At the r2SCAN+rVV10 level, Na2S·5H2O (Cmcm, no. 63) shows a S_vib(50 K) of 20 J/(mol K), a S_vib(100 K) of 74 J/(mol K), a S_vib(200 K) of 184 J/(mol K), a S_vib(298 K) of 272 J/(mol K), a S_vib(600 K) of 468 J/(mol K) and a S_vib(1000 K) of 639 J/(mol K). At the r2SCAN meta-GGA level, Ba3NF3 (P2_1/m, no. 11) shows a S_vib(50 K) of 32.9 J/(mol K), a S_vib(100 K) of 93.1 J/(mol K), a S_vib(200 K) of 186.9 J/(mol K), a S_vib(298 K) of 250.6 J/(mol K), a S_vib(600 K) of 368.2 J/(mol K) and a S_vib(1000 K) of 457.1 J/(mol K). At the r2SCAN, harmonic, at constant volume level, Dy2MgS4 (Cmc2_1, no. 36) shows a lattice specific heat at 298 K in the harmonic approximation (r2SCAN) of 160.3 J/(mol K). At the r2SCAN meta-GGA level, MnRhPt6 (P4/mmm, no. 123) shows a distance to the convex hull of 28 meV per atom, an energy of cohesion of 5.60 eV atom⁻¹, a density of states at the Fermi level of 1.29 per eV per atom, a Sommerfeld parameter γ from the bare DOS at EF of 24.24 mJ/(mol K²), a mass per unit volume of 18.39 g/cc and a heat of formation with spin-orbit effects included of -0.241 eV atom⁻¹. At the PBEsol+DMFT level, NiO2F (C222_1, no. 20) shows a coefficient of the T-linear term in the electronic heat capacity of 28.408 mJ/(mol K²). At the r2SCAN+rVV10 level, MgCd3Te4 (Amm2) shows a S_vib(50 K) of 77.6 J/(mol K), a S_vib(100 K) of 166.4 J/(mol K), a S_vib(200 K) of 285.6 J/(mol K), a S_vib(298 K) of 361.6 J/(mol K), a S_vib(600 K) of 498.4 J/(mol K) and a S_vib(1000 K) of 600.0 J/(mol K). At the r2SCAN+rVV10 level, Cs2LiYbAt6 (Fm-3m, no. 225) shows a density of states at the Fermi level of 1.04 per eV per atom, a Sommerfeld parameter γ from the bare DOS at EF of 24.5 mJ/(mol K²) and a mass per unit volume of 6.32 g/cc. According to r2SCAN, quasi-harmonic to first order, at constant pressure, with the electrons' part, if any, Ni2GeO4 (Fd-3m, no. 227) has a r2SCAN-calculated heat capacity Cp at 300 K of 131.6 J/(mol K). According to r2SCAN meta-GGA, Ac3PN5 (I4/mcm) has a distance to the convex hull of 0.0 meV per atom, an energy of cohesion of 5.51 eV atom⁻¹, a density of states at the Fermi level of 0.30 per eV per atom, a Sommerfeld parameter γ from the bare DOS at EF of 6.39 mJ/(mol K²), a mass per unit volume of 9.09 g/cc and a heat of formation with spin-orbit effects included of -1.302 eV atom⁻¹. At the r2SCAN meta-GGA level, ScRhCuSn (F-43m, no. 216) shows a distance to the convex hull of 103 meV per atom, an energy of cohesion of 4.77 eV atom⁻¹, a density of states at the Fermi level of 0.48 per eV per atom, a Sommerfeld parameter γ from the bare DOS at EF of 4.48 mJ/(mol K²), a mass per unit volume of 8.36 g/cc and a heat of formation with spin-orbit effects included of -0.607 eV atom⁻¹. According to r2SCAN meta-GGA, SnCoGe (F-43m, no. 216) has a min. optical phonon freq. at Γ (imag. as negative) of 153.1 1/cm, an orientation-averaged linear thermal expansion coefficient αL(300 K) of 13.67 ×10⁻⁶ K⁻¹, a heat-capacity-weighted average of the mode Grüneisen parameters at 300 K of 2.082, a Cp(300 K) of 74.16 J/(mol K) and a S(298.15 K) of 107.13 J/(mol K). According to PBEsol+DMFT, Zr2Nb (P4/nmm) has a coefficient of the T-linear term in the electronic heat capacity of 11.661 mJ/(mol K²). According to PET-OMAD-S (machine-learned potential), TiPtAl2 (P4/mmm, no. 123) has a min. optical phonon freq. at Γ (imag. as negative) of 111.3 1/cm, an orientation-averaged linear thermal expansion coefficient αL(300 K) of 13.59 ×10⁻⁶ K⁻¹, a heat-capacity-weighted average of the mode Grüneisen parameters at 300 K of 2.341, a Cp(300 K) of 92.64 J/(mol K) and a S(298.15 K) of 115.88 J/(mol K). According to r2SCAN meta-GGA, Ca4Ga2Al (R-3m, no. 166) has a distance to the convex hull of 88 meV per atom, an energy of cohesion of 2.84 eV atom⁻¹, a density of states at the Fermi level of 0.37 per eV per atom, a Sommerfeld parameter γ from the bare DOS at EF of 6.09 mJ/(mol K²) and a mass per unit volume of 2.79 g/cc. At the r2SCAN meta-GGA level, Y2Pd3Ge4 (Cmce) shows a distance to the convex hull of 61 meV per atom, an energy of cohesion of 4.77 eV atom⁻¹, a density of states at the Fermi level of 0.42 per eV per atom, a Sommerfeld parameter γ from the bare DOS at EF of 8.82 mJ/(mol K²) and a mass per unit volume of 8.06 g/cc. According to r2SCAN meta-GGA, BaBi2Al4O12 (I4/m, no. 87) has a heat capacity at 50 K and constant volume of 44 J/(mol K), a heat capacity at 100 K and constant volume of 112 J/(mol K), a heat capacity at 200 K and constant volume of 253 J/(mol K), a heat capacity at 298 K and constant volume of 340 J/(mol K), a heat capacity at 600 K and constant volume of 431 J/(mol K) and a heat capacity at 1000 K and constant volume of 458 J/(mol K).